DFT-r2SCAN predicts that HfCo4Ru [F-43m, No. 216] has an unscreened free-electron (Drude) plasma energy of 3.26 eV, a lowest volume plasmon energy Ep of 9.63 eV, a −ε′/ε″ (633 nm) of 0.22, a solar-weighted absorptance of an optically thick sample of 36 %, a visible light transmittance of a 10 nm film of 21 % and a mean interband ε″ (800–2500 nm) of 62.
DFT-r2SCAN predicts that Mg3Ag4 [R-3, No. 148] has an unscreened free-electron (Drude) plasma energy of 7.89 eV, a lowest bare plasma energy over all polarisations of 7.83 eV, a lowest volume plasmon energy Ep of 7.92 eV, a −ε′/ε″ (633 nm) of 1.5, a solar-weighted absorptance of an optically thick sample of 16 % and a visible light transmittance of a 10 nm film of 31 %.
DFT-r2SCAN gives Y2MgCoC [P4/mmm, No. 123] an unscreened free-electron (Drude) plasma energy of 2.67 eV, a lowest bare plasma energy over all polarisations of 2.53 eV, a lowest volume plasmon energy Ep of 13.91 eV, a −ε′/ε″ (633 nm) of 0.12, a solar-weighted absorptance of an optically thick sample of 48 % and a visible light transmittance of a 10 nm film of 30 %.
DFT-r2SCAN gives LiCaHg [Cmcm, No. 63] an unscreened free-electron (Drude) plasma energy of 3.89 eV, a lowest bare plasma energy over all polarisations of 2.81 eV, a lowest volume plasmon energy Ep of 4.03 eV, a width of the transparency window above the plasmon of 0.05 eV, a −ε′/ε″ (633 nm) of 1.3 and a solar-weighted absorptance of an optically thick sample of 24 %.
DFT-r2SCAN gives La2Ni3Ga [P63/mmc] an unscreened free-electron (Drude) plasma energy of 3.38 eV, a lowest bare plasma energy over all polarisations of 2.78 eV, a lowest volume plasmon energy Ep of 11.80 eV, a −ε′/ε″ (633 nm) of 0.25, a solar-weighted absorptance of an optically thick sample of 38 % and a visible light transmittance of a 10 nm film of 23 %.
DFT-r2SCAN gives La3Ag2Sn4 [C2/m, No. 12] an unscreened free-electron (Drude) plasma energy of 2.62 eV, a lowest bare plasma energy over all polarisations of 1.89 eV, a lowest volume plasmon energy Ep of 12.00 eV, a solar-weighted absorptance of an optically thick sample of 49 %, a visible light transmittance of a 10 nm film of 27 % and a spectral width of the hyperbolic regime of 0.00 eV.
DFT-r2SCAN gives Hf4AlN2 [Cmcm, No. 63] an unscreened free-electron (Drude) plasma energy of 3.41 eV, a lowest bare plasma energy over all polarisations of 2.37 eV, a lowest volume plasmon energy Ep of 16.77 eV, a solar-weighted absorptance of an optically thick sample of 47 %, a visible light transmittance of a 10 nm film of 29 % and a spectral width of the hyperbolic regime of 0.00 eV.
DFT-r2SCAN gives YScInAl [P4mm] an unscreened free-electron (Drude) plasma energy of 3.36 eV, a lowest bare plasma energy over all polarisations of 3.15 eV, a lowest volume plasmon energy Ep of 13.23 eV, a −ε′/ε″ (633 nm) of 0.04, a solar-weighted absorptance of an optically thick sample of 42 % and a visible light transmittance of a 10 nm film of 20 %.
DFT-r2SCAN predicts that CaLaMgAg [P4mm, No. 99] has an unscreened free-electron (Drude) plasma energy of 3.45 eV, a lowest bare plasma energy over all polarisations of 2.53 eV, a lowest volume plasmon energy Ep of 10.25 eV, a −ε′/ε″ (633 nm) of 0.56, a solar-weighted absorptance of an optically thick sample of 37 % and a visible light transmittance of a 10 nm film of 37 %.
DFT-r2SCAN predicts that Ni3Zn4 [P6_3/m, No. 176] has an unscreened free-electron (Drude) plasma energy of 4.97 eV, a lowest bare plasma energy over all polarisations of 4.50 eV, a lowest volume plasmon energy Ep of 12.60 eV, a −ε′/ε″ (633 nm) of 0.55, a solar-weighted absorptance of an optically thick sample of 36 % and a visible light transmittance of a 10 nm film of 33 %.
DFT-r2SCAN gives Mg2Ir5AlB2 [P4/mbm] an unscreened free-electron (Drude) plasma energy of 4.77 eV, a solar-weighted absorptance of an optically thick sample of 45 %, a visible light transmittance of a 10 nm film of 33 % and a mean interband ε″ (800–2500 nm) of 25.
DFT-r2SCAN gives Ca3Ni6RuB2 [R-3m, No. 166] an unscreened free-electron (Drude) plasma energy of 2.96 eV, a lowest bare plasma energy over all polarisations of 2.58 eV, a lowest volume plasmon energy Ep of 9.61 eV, a −ε′/ε″ (633 nm) of 0.43, a solar-weighted absorptance of an optically thick sample of 40 % and a visible light transmittance of a 10 nm film of 31 %.
DFT-r2SCAN predicts that BaIn6 [Cmcm, No. 63] has an unscreened free-electron (Drude) plasma energy of 3.16 eV, a lowest bare plasma energy over all polarisations of 2.62 eV, a lowest volume plasmon energy Ep of 10.77 eV, a −ε′/ε″ (633 nm) of 0.28, a solar-weighted absorptance of an optically thick sample of 33 % and a visible light transmittance of a 10 nm film of 15 %.
DFT-r2SCAN predicts that CaY4Zn5 [P4/mmm, No. 123] has an unscreened free-electron (Drude) plasma energy of 3.83 eV, a lowest bare plasma energy over all polarisations of 3.23 eV, a lowest volume plasmon energy Ep of 12.75 eV, a solar-weighted absorptance of an optically thick sample of 46 %, a visible light transmittance of a 10 nm film of 29 % and a spectral width of the hyperbolic regime of 0.00 eV.
DFT-r2SCAN gives NiGaSi [P4/nmm] an unscreened free-electron (Drude) plasma energy of 7.23 eV, a lowest bare plasma energy over all polarisations of 6.68 eV, a lowest volume plasmon energy Ep of 17.52 eV, a −ε′/ε″ (633 nm) of 0.05, a solar-weighted absorptance of an optically thick sample of 34 % and a visible light transmittance of a 10 nm film of 40 %.